Simulation summary

| crystal | symmetry | method | result |
|---|---|---|---|
| orthorhombic LaPdAl | #62 | DFT (r2SCAN) | plasma frequency 2.39 eV; rms Fermi velocity 3.86 ×10⁵ m/s; resistivity times mean free path 36.2 ×10⁻¹⁶ Ω m²; lowest plasma frequency 1.97 eV; highest plasma frequency 2.74 eV; resistivity times mean free path along best axis 30.3 ×10⁻¹⁶ Ω m² |
| CsCl-type EuCd | - | DFT (r2SCAN) | plasma frequency 3.90 eV; rms Fermi velocity 5.08 ×10⁵ m/s; resistivity times mean free path 17.6 ×10⁻¹⁶ Ω m² |
| hexagonal Ag3Bi | #194 | DFT (r2SCAN) | plasma frequency 5.13 eV; rms Fermi velocity 8.58 ×10⁵ m/s; resistivity times mean free path 17.1 ×10⁻¹⁶ Ω m²; lowest plasma frequency 5.04 eV; highest plasma frequency 5.32 eV; resistivity times mean free path along best axis 16.9 ×10⁻¹⁶ Ω m² |
| orthorhombic Sc2Cu3Al5 | #36 | DFT (r2SCAN) | plasma frequency 3.50 eV; rms Fermi velocity 4.48 ×10⁵ m/s; resistivity times mean free path 19.5 ×10⁻¹⁶ Ω m²; lowest plasma frequency 1.90 eV; highest plasma frequency 4.70 eV; resistivity times mean free path along best axis 11.5 ×10⁻¹⁶ Ω m² |
| orthorhombic La5BiSb4 | #71 | r²SCAN+rVV10 | plasma frequency 1.00 eV; rms Fermi velocity 4.21 ×10⁵ m/s; resistivity times mean free path 217 ×10⁻¹⁶ Ω m²; lowest plasma frequency 0.99 eV; highest plasma frequency 1.00 eV; resistivity times mean free path along best axis 214 ×10⁻¹⁶ Ω m² |
| hexagonal Hf6AuAs2 | #189 | DFT (r2SCAN) | plasma frequency 3.30 eV; rms Fermi velocity 4.09 ×10⁵ m/s; resistivity times mean free path 18.9 ×10⁻¹⁶ Ω m²; lowest plasma frequency 1.93 eV; highest plasma frequency 5.02 eV; resistivity times mean free path along best axis 8.12 ×10⁻¹⁶ Ω m² |
| tetragonal LaAg2Au2 | #139 | DFT (r2SCAN) | plasma frequency 4.73 eV; rms Fermi velocity 7.05 ×10⁵ m/s; resistivity times mean free path 16.3 ×10⁻¹⁶ Ω m²; lowest plasma frequency 4.18 eV; highest plasma frequency 5.67 eV; resistivity times mean free path along best axis 11.9 ×10⁻¹⁶ Ω m² |
| rhombohedral AgPd6Se8 | #148 | DFT (r2SCAN) | plasma frequency 2.16 eV; rms Fermi velocity 2.75 ×10⁵ m/s; resistivity times mean free path 31.3 ×10⁻¹⁶ Ω m²; lowest plasma frequency 2.05 eV; highest plasma frequency 2.22 eV; resistivity times mean free path along best axis 30.2 ×10⁻¹⁶ Ω m² |
| Ti4Mn3Cu | P4/mmm | DFT (r2SCAN) | plasma frequency 3.69 eV; rms Fermi velocity 2.95 ×10⁵ m/s; resistivity times mean free path 11.7 ×10⁻¹⁶ Ω m²; lowest plasma frequency 3.36 eV; highest plasma frequency 3.85 eV; resistivity times mean free path along best axis 10.4 ×10⁻¹⁶ Ω m² |
| rhombohedral Rb2IrNb3O12 | #166 | DFT (r2SCAN) | plasma frequency 0.79 eV; rms Fermi velocity 1.12 ×10⁵ m/s; resistivity times mean free path 90.0 ×10⁻¹⁶ Ω m²; lowest plasma frequency 0.63 eV; highest plasma frequency 1.05 eV; resistivity times mean free path along best axis 52.2 ×10⁻¹⁶ Ω m² |
| trigonal Zr10Ga6N | #162 | DFT (r2SCAN) | plasma frequency 2.38 eV; rms Fermi velocity 2.14 ×10⁵ m/s; resistivity times mean free path 20.2 ×10⁻¹⁶ Ω m²; lowest plasma frequency 1.86 eV; highest plasma frequency 3.18 eV; resistivity times mean free path along best axis 11.8 ×10⁻¹⁶ Ω m² |
| monoclinic In2GaSn3 | #12 | DFT (r2SCAN) | plasma frequency 6.92 eV; rms Fermi velocity 10.0 ×10⁵ m/s; resistivity times mean free path 11.1 ×10⁻¹⁶ Ω m²; lowest plasma frequency 6.77 eV; highest plasma frequency 7.02 eV; resistivity times mean free path along best axis 10.8 ×10⁻¹⁶ Ω m² |